LaZnIn4 (P21/m) was studied in r2SCAN meta-GGA, where its imaginary part of the dielectric constant due to interband transitions at 0.5 eV equals 114, its imaginary part of the dielectric constant due to interband transitions at 0.75 eV equals 80, its imaginary part of the dielectric constant due to interband transitions at 1 eV equals 51, its imaginary part of the dielectric constant due to interband transitions at 1.25 eV equals 40, its imaginary part of the dielectric constant due to interband transitions at 1.5 eV equals 31 and its imaginary part of the dielectric constant due to interband transitions at 2 eV equals 23.